Simulation summary

| compound | space group | method | cell volume V (hexagonal axes) [Å³] | number of formula units Z |
|---|---|---|---|---|
| rhombohedral AlB₃As₄ | #160 | hybrid DFT (HSE06) | 376.5 | 3 |